Ta3SeCl7 (P3m1); r2SCAN + spin-orbit coupling; magnitude of the valence-band spin splitting: 12 meV; VB spin-splitting coefficient α: 0.10 eV Å; magnitude of the conduction-band spin splitting: 12 meV; linear spin-splitting coefficient of the conduction band: 0.14 eV Å
BaYCuO3 (Cmcm); r2SCAN + spin-orbit coupling; magnitude of the valence-band spin splitting: 0.00 meV; VB spin-splitting coefficient α: 0.00 eV Å; magnitude of the conduction-band spin splitting: 0.00 meV; linear spin-splitting coefficient of the conduction band: 0.00 eV Å
KPbInCl6 (P-31c); r2SCAN + spin-orbit coupling; magnitude of the valence-band spin splitting: 0.00 meV; VB spin-splitting coefficient α: 0.00 eV Å; magnitude of the conduction-band spin splitting: 0.00 meV; linear spin-splitting coefficient of the conduction band: 0.00 eV Å
BaSeO3 (R3c); r2SCAN + spin-orbit coupling; magnitude of the valence-band spin splitting: 0.00 meV; VB spin-splitting coefficient α: 0.09 eV Å; magnitude of the conduction-band spin splitting: 0.00 meV; linear spin-splitting coefficient of the conduction band: 0.12 eV Å
Cs3InBr6 (P42/m); r2SCAN + spin-orbit coupling; magnitude of the valence-band spin splitting: 0.00 meV; VB spin-splitting coefficient α: 0.00 eV Å; magnitude of the conduction-band spin splitting: 0.00 meV; linear spin-splitting coefficient of the conduction band: 0.00 eV Å
In3O4F (Cc); r2SCAN + spin-orbit coupling; magnitude of the valence-band spin splitting: 0.00 meV; magnitude of the conduction-band spin splitting: 0.00 meV
YScTe3 (P21/m); r2SCAN + spin-orbit coupling; magnitude of the valence-band spin splitting: 0.00 meV; VB spin-splitting coefficient α: 0.00 eV Å; magnitude of the conduction-band spin splitting: 0.00 meV; linear spin-splitting coefficient of the conduction band: 0.00 eV Å
sodium tetrathiovanadate (Na3VS4) (P-421c); r2SCAN + spin-orbit coupling; magnitude of the valence-band spin splitting: 0.00 meV; magnitude of the conduction-band spin splitting: 0.00 meV
YSb3Te6 (P21/m); r2SCAN + spin-orbit coupling; magnitude of the valence-band spin splitting: 0.00 meV; VB spin-splitting coefficient α: 0.00 eV Å; magnitude of the conduction-band spin splitting: 0.00 meV; linear spin-splitting coefficient of the conduction band: 0.00 eV Å
C11H13FN2O5 (P-1); r2SCAN + spin-orbit coupling; magnitude of the valence-band spin splitting: 0.00 meV; VB spin-splitting coefficient α: 0.00 eV Å; magnitude of the conduction-band spin splitting: 0.00 meV; linear spin-splitting coefficient of the conduction band: 0.00 eV Å
Ba6AuP3 (P21/m); r2SCAN + spin-orbit coupling; magnitude of the valence-band spin splitting: 0.00 meV; VB spin-splitting coefficient α: 0.00 eV Å; magnitude of the conduction-band spin splitting: 0.00 meV; linear spin-splitting coefficient of the conduction band: 0.00 eV Å
Rb2ZrAs2 (Ibam); r2SCAN + spin-orbit coupling; magnitude of the valence-band spin splitting: 0.00 meV; VB spin-splitting coefficient α: 0.00 eV Å; magnitude of the conduction-band spin splitting: 0.00 meV; linear spin-splitting coefficient of the conduction band: 0.00 eV Å
calcium thiosilicate (Ca2SiS4) (P21); r2SCAN + spin-orbit coupling; magnitude of the valence-band spin splitting: 0.00 meV; magnitude of the conduction-band spin splitting: 0.00 meV
CsRb2ZnH5 (I4/mcm); r2SCAN + spin-orbit coupling; magnitude of the valence-band spin splitting: 0.00 meV; VB spin-splitting coefficient α: 0.00 eV Å; magnitude of the conduction-band spin splitting: 0.00 meV; linear spin-splitting coefficient of the conduction band: 0.00 eV Å
Sr3O(OH)4 (P-3m1); r2SCAN + spin-orbit coupling; magnitude of the valence-band spin splitting: 0.00 meV; VB spin-splitting coefficient α: 0.00 eV Å; magnitude of the conduction-band spin splitting: 0.00 meV; linear spin-splitting coefficient of the conduction band: 0.00 eV Å
Rb2KTiOF5 (I4mm); r2SCAN + spin-orbit coupling; magnitude of the valence-band spin splitting: 0.00 meV; magnitude of the conduction-band spin splitting: 0.00 meV